Simulation summary

## Ga5P4As (space group Imm2, #44), using the Al5P4As cell parameters
DFT (r2SCAN) results
calculated minimum direct band gap: 1.869 eV
experiment: GaP0.8As0.2 (alloy, F-43m): smallest direct gap 2.44 eV (polycrystal, 1e+17 carriers per cm³, 300 K, electroreflectance)

## SrCu6F8 (space group R-3, #148), (0001)-plane biaxial strain: +2.25%
LAK results
calculated minimum direct band gap: 0.691 eV